First-principles data

## glaserite-type K$_{1.5}$Na$_{0.5}$CrO$_{4}$, electrons
r2SCAN with spin–orbit coupling results
remark: The electrons are so heavy that they may hop rather than move in bands, which the calculation assumes
maximum S²σ/τ at 300 K: 9.4 ×10¹⁰ W/(m K² s)
maximum S²σ/τ at 600 K: 9.3 ×10¹⁰ W/(m K² s)
maximum S²σ/τ at 900 K: 8.1 ×10¹⁰ W/(m K² s)

## monoclinic AgSc(SeO$_{4}$)$_{2}$ (space group C2/m), holes
r2SCAN with spin–orbit coupling results
remark: The holes are so heavy that they may hop rather than move in bands, which the calculation assumes
maximum S²σ/τ at 300 K: 7.9 ×10¹⁰ W/(m K² s)
maximum S²σ/τ at 600 K: 7.2 ×10¹⁰ W/(m K² s)
maximum S²σ/τ at 900 K: 5.9 ×10¹⁰ W/(m K² s)